Simulation summary

crystal; space group; method; unit cell volume (16 atoms) [Å³]; volume per atom [Å³]
orthorhombic Ga4PAs3; Amm2; PET-OMAD-S (machine-learned potential); 352.4; 22.03